| crystal | space group | method | volume of the unit cell (16 atoms) [Å³] | volume per atom [Å³] |
|---|---|---|---|---|
| Sc$_4$CS$_3$ | Cmmm, #65 | HSE06 hybrid DFT | 261.9 | 16.37 |